First-principles data

Ti4ZnInN2 in P-6m2, hexagonal by DFT (r2SCAN) -> absorption of a small sphere in water (400 to 700 nm) 15 μm²/μm³, absorption of a small sphere in water (700 to 1350 nm) 4.9 μm²/μm³
SrInVO5 in C2/c, monoclinic, neutral vacant oxygen site, in the oxygen-rich limit by DFT (r2SCAN) -> formation energy 3.1 eV
1L-GaSe in contact with NbN (100) by r2SCAN+rVV10 -> unrelaxed work of separation 0.862 J/m², spacing 2.78 Å, work function of the contact 3.15 eV, change of vacuum level on adding the sheet 0.551 eV
Cu5O2(SeO3)2Cl2 in P21/c, monoclinic by DFT (r2SCAN) -> formation energy -0.8 eV per atom
Rb2TiBrCl5 in I4mm, tetragonal, +0.75% [110] uniaxial strain by DFT (LDA) -> calculated band gap 1.8 eV
Pd3Pt4Zn in C2/m, monoclinic by DFT (r2SCAN) -> unscreened plasma energy of free electrons 5.67 eV, least unscreened plasma energy over polarisations 3.98 eV, plasmonic quality −ε1/ε2 at 633 nm 0.85, sunlight absorbed by an opaque piece 25 %, daylight through a 10 nm film 22 %, mean interband ε2 from 800 to 2500 nm 51
ordered Hf0.5Zr0.5O2 in I41md, tetragonal by DFT (r2SCAN) -> largest longitudinal e 0.02 C/m², largest longitudinal d 0.1 pC/N, largest shear d 0.1 pC/N, size of hydrostatic d 0.1 pC/N, largest longitudinal g 0.2 mV m/N, largest thickness coupling k2 0.0 %
SrAs2O6 in P-31m, holes by r2SCAN + SOC (remark: The holes are so heavy that they may hop rather than move in bands, which the calculation assumes) -> Seebeck coefficient at 300 K (doping 1e+18 per cm³) 833 μV/K, Seebeck coefficient at 300 K (doping 1e+19 per cm³) 635 μV/K, Seebeck coefficient at 300 K (doping 1e+20 per cm³) 436 μV/K, Seebeck coefficient at 300 K (doping 1e+21 per cm³) 240 μV/K
V3Al in P21/m, monoclinic by DFT (r2SCAN) -> field gradient Vzz (Al) -1.34 ×10²¹ V/m², field gradient's asymmetry (Al) 0.13, quadrupole coupling size (Al) 4.76 MHz, highest NQR line (Al) 1.42 MHz
SnV5(PO4)6 in P1 by r2SCAN+U -> density 3.56 g/cm³
AcScTeO6 in P312, trigonal by DFT (r2SCAN) -> volume 15 Å³ per atom
HfTiMoNi in P4mm, tetragonal by DFT (LDA) -> formation energy -0.3 eV per atom